Simulation summary

formula & symmetry & theory & remark & magnetic moment [μB/formula unit] \\
\hline
Fe3Ti5 & P4/mmm, #123 & r2SCAN & the magnetic order is undecided & 0.4 \\
B12Th & Fm-3m, #225 & PBE & - & 0.00 \\
B2Zr & I4_1/amd, #141 & PBE & - & 0.00 \\
CaHfO6Sr3 & R-3c, #167 & r2SCAN & - & 0.00 \\